First-principles data

According to r²SCAN+U, Sr2Mn2O5 (strontium manganese oxide) (Pbam) has a unit cell volume of 226.8 Å³ and a number of atoms in the cell of 18.
According to optB88-vdW, Pb3SnO (Pm-3m) has a cell volume of 134.8 Å³ and a number of formula units Z of 1.
At the r²SCAN level, MgCu2Ge (Fm-3m) shows a volume of the conventional unit cell (Z = 4) of 224.2 Å³ and a volume per atom of 14.01 Å³.
At the r²SCAN level, V14OsSb (vanadium osmium antimonide) (R-3m) shows a unit-cell volume (hexagonal axes) of 657.6 Å³ and a number of formula units Z of 3.
At the r²SCAN level, intermetallic MnPt2Li (Fm-3m) (remark: not the ground state) shows a conventional cell volume (Z = 4) of 225.0 Å³.
According to HSE06, Ba2CrOsO6 (P-6m2) has a unit-cell volume of 271.6 Å³ and a number of formula units Z of 2.
According to r²SCAN+rVV10, SrLaAgTe3 (strontium lanthanum silver telluride) (C2/m) has a cell volume (24 atoms) of 802.6 Å³.
At the r²SCAN level, Cs8Ag2HgO (cesium silver mercury oxide) (P-1) shows a unit-cell volume of 686.4 Å³, a number of formula units Z of 1 and a volume per atom of 57.20 Å³.
According to r²SCAN, intermetallic Mg6Ir2Au (P-3m1) has a unit-cell volume of 152.2 Å³, a number of formula units Z of 1 and a volume per atom of 16.91 Å³.
At the LDA level, WMo4As4P (Cm) shows a volume of the conventional unit cell of 309.5 Å³, a number of formula units Z of 2 and a volume per atom of 15.48 Å³.
According to r²SCAN, RuCu3Si3 (ruthenium copper silicide) (P63/mmc) has a unit-cell volume of 198.5 Å³ and a number of formula units Z of 2.
At the r²SCAN level, intermetallic NbMo5 (P4/mmm) shows a unit cell volume of 95.94 Å³ and a number of atoms in the cell of 6.
According to PBEsol, L12 TiCo3 (Pm-3m) has a unit cell volume (Z = 1) of 43.88 Å³.
At the r²SCAN level, intermetallic Mn2CuGa (P4/mmm) shows a cell volume (Z = 1) of 54.96 Å³ and a volume per atom of 13.74 Å³.
At the PET-OMAD-S (machine-learned potential) level, ZrTi3S8 (zirconium titanium sulfide) (R-3m) shows a volume of the unit cell (hexagonal axes, 36 atoms) of 701.1 Å³.
At the r²SCAN+rVV10 level, Fe2VTe3 (iron vanadium telluride) (P21/m) shows a cell volume of 292.3 Å³, a number of atoms in the cell of 12 and a volume per atom of 24.36 Å³.